Simulation summary

Compound & Space group & Case & Functional & Sommerfeld constant [mJ/(mol K²)] \\
\hline
Ga2Ti6C & Fm-3m, cubic & (1 1 1)-oriented surface, 9.4 Å film & PBEsol+DMFT & 49.797 \\